Calculated properties

Compound  Symmetry  System  Method  Remark  Result
C$_8$H$_{14}$CuO$_{12}$  P2$_1$  -  r2SCAN+rVV10  -  electron effective mass for density of states calculations 18 m₀; N$_C$ (300 K) 2e+21 cm^-3; ΔE to next CB (same spin) 0.00 eV; energy of the opposite-spin conduction band minimum above the CBM 2.76 eV; density of states effective mass of holes 16 m₀; N$_v$ at 300 K 1.6e+21 cm^-3
Sr$_2$CoAsN  P4/mmm  -  r2SCAN  -  wavelength of the dip in reflectivity 720 nm; R at the reflectance dip 27 %
CuCdPt2O6  Cmmm  -  r2SCAN+U  -  formation enthalpy -0.93 eV/atom
K$_4$Ru(NO$_2$)$_6$  R$\bar{3}$  (0001) surface plane, outermost layer K, subsurface 3 O  r2SCAN  -  outward shift δz of outer K atoms with respect to mid-slab -0.20 Å
ZrTa3Zn2  Fmm2  -  PBEsol  -  min. optical phonon freq. at Γ (imag. as negative) 60.44 1/cm; λ 0.918; electron mean free path λ (300 K) 2.068 nm
Sc$_3$Mg$_3$Pd$_2$Au  P$\bar{6}$2m  -  r2SCAN  -  plasma frequency 3.37 eV; v$_F$,rms 3.28 ×10⁵ m/s; ρ$_0$ × λ 16.6 ×10⁻¹⁶ Ω m²; minimum plasma energy ħω_p 2.49 eV; maximum plasma frequency 4.66 eV; resistivity–mean free path product along the best axis 8.80 ×10⁻¹⁶ Ω m²
double perovskite La2NiRuO6  -  -  r2SCAN+U  -  m$_e$* at 7° from the ab-plane normal 1.5 m₀; electron effective mass m$_e$* along the b direction 2.1 m₀; effective electron mass at 7° to the a direction 4.1 m₀
ZrTa$_3$N$_4$  Pm$\bar{3}$m  -  PBEsol  -  modulus of elasticity in shear 150 GPa; Young's modulus (Y) 393 GPa
P-4m2 HgCdTe2(001) [zincblende (100)] on Pnma SrZnO2(101)  -  -  r2SCAN+rVV10 with HSE06 band edges  -  hole barrier from HgCdTe$_2$ into SrZnO$_2$ 1.27 eV; electron barrier from SrZnO$_2$ into HgCdTe$_2$ -2.15 eV
CoAlF5  Immm  -  HSE06  -  min. optical phonon freq. at Γ (imag. as negative) 51.92 1/cm
Ag3InF6  P21/c  -  r2SCAN  -  electron effective mass m$_e$* along the b direction 0.44 m₀; electron eff. mass (16° off the (100) normal) 0.45 m₀; electron m* at 16° relative to the c axis 0.49 m₀
BiAu3O6  C2/m  -  r2SCAN  -  bulk modulus K 106 GPa
SrSnSb2  R-3m  -  r2SCAN+rVV10  -  mass per unit volume 5.79 g cm⁻³; ΔE vs. competing phases 217 meV atom⁻¹; atomisation energy per atom 3.16 eV/atom; total DOS at the Fermi energy 0.61 per eV per atom
XeF$_2$  I4/mmm  -  HSE06  -  theoretical E$_g$ 4.28 eV
Co$_6$NiAs$_4$  P$\bar{6}$m2  -  r2SCAN  -  d ln M/d ln V 5.40; incompressibility K 161 GPa
Zr$_2$O  Pnnm  -  r2SCAN  -  mass per unit volume 6.92 g cm⁻³; atomisation energy per atom 6.70 eV/atom; total DOS at the Fermi energy 0.387 per eV per atom
Be$_6$S$_5$O  P31m  -0.8% biaxial strain parallel to (0001)  PBEsol+D3(BJ)  -  V/N 12.2 A^3/atom
Mg$_4$YPt$_2$  P4$_2$/mnm  -  TM  doubtful: it includes the strain energy of another functional's geometry  formation enthalpy -0.56 eV/atom
Rb$_2$Ba$_3$I$_8$  C2/m  -  r2SCAN+rVV10  -  EFG V$_{zz}$ (Rb) -1.06 ×10²¹ V/m²; EFG asymmetry parameter η at the Rb site 0.57; size of the Rb NMR quadrupolar coupling C$_Q$ 3.41 MHz; highest ν$_{NQR}$(Rb) 1.79 MHz
C10H24AlN3  P-1  -  r2SCAN+rVV10  -  mean atoms-in-molecules (AIM) basin volume for N 10.3 Å^3; mean atoms-in-molecules (AIM) basin volume for H 6.7 Å^3; mean atoms-in-molecules (AIM) basin volume for Al 4.7 Å^3; mean atoms-in-molecules (AIM) basin volume for C 9.4 Å^3
BaMgSn  Pnma  at 600 K  r2SCAN  -  a-axis lattice thermal conductivity 1.2 W/m·K; lattice thermal conductivity along [010] 1.3 W/m·K; phonon thermal conductivity parallel to c 0.90 W/m·K
Al$_5$N$_2$P$_2$Sb  R3m  -  SevenNet-0 (machine-learned potential)  -  Hill shear modulus 24.55 GPa; E$_{VRH}$ 66.58 GPa; elastic stiffness coefficient c$_{11}$ 98.20 GPa; elastic stiffness coefficient c$_{12}$ 52.94 GPa; elastic stiffness coefficient c$_{13}$ 64.84 GPa; elastic stiffness coefficient c$_{33}$ 154.7 GPa
Mo$_3$PtB$_4$  Pmmm  -  PBEsol  -  density of states within about 0.2 eV of the Fermi energy 0.476 states/eV per atom
CaPt$_2$AlSi  I$\bar{4}$m2  -  r2SCAN  -  Ca 3d partial density of states at the Fermi level per eV per Ca atom 0.34; Pt 5d partial density of states at the Fermi level per eV per Pt atom 0.25; Al 3p partial density of states at the Fermi level per eV per Al atom 0.35; Si 3p partial density of states at the Fermi level per eV per Si atom 0.43